Calculated properties

Na2AuBi (Cmcm, orthorhombic) was studied in r2SCAN + spin-orbit coupling (remark: The undoped crystal's own electrons and holes change the coefficient by 10 μV/K or more up to 10¹⁸ per cm³ at 300 K, up to 10¹⁹ at 600 K and up to 10²⁰ at 900 K, and the second set's often at heavier doping and lower temperature too. Those values hang on the gap, and on giving electrons and holes the same relaxation time. r2SCAN usually makes a gap too narrow. HSE06 gives these bands a gap of 0.39 eV), where its intrinsic S_cc(300 K) equals 153 μV K⁻¹, its intrinsic S_cc(600 K) equals 65 μV K⁻¹ and its intrinsic S_cc(900 K) equals 18 μV K⁻¹.